Simulation summary

Within PBE+D4, Ga6InAlN8 (P-42m) is found to have a unit cell volume of 190.1 Å³ and a number of formula units Z of 1. Within r2SCAN+rVV10, rhombohedral AgBiSe2 (R-3m) is found to have a unit cell volume (hexagonal axes) of 292.6 Å³, a number of formula units Z of 3 and a volume per atom of 24.38 Å³.